Formula; Space group; Functional; Result
FeMg2O11V3; P-1, #2; DFT-HSE06; highest Fe on-site moment magnitude within atom-centered spheres 4.03 μ_B
AgMn2I6; P-31m; DFT-HSE06; highest Mn on-site moment magnitude within atom-centered spheres 4.53 μ_B
CdNi2Cl6; P-31m; DFT-HSE06; highest Ni on-site moment magnitude within atom-centered spheres 1.69 μ_B
CeSSe; Immm, #71; DFT-HSE06; highest Ce on-site moment magnitude within atom-centered spheres 0.91 μ_B
Cl5KMnSn; C2/c, #15; DFT-HSE06; highest Mn on-site moment magnitude within atom-centered spheres 4.34 μ_B
Ag2Cl6Mo; P-1, #2; DFT-HSE06; highest Mo on-site moment magnitude within atom-centered spheres 1.39 μ_B
Ag3F12Li4Sr; Im-3, #204; DFT-HSE06; highest Ag on-site moment magnitude within atom-centered spheres 0.62 μ_B
Cl6K2Nb; P4/mnc, #128; DFT-HSE06; highest Nb on-site moment magnitude within atom-centered spheres 0.64 μ_B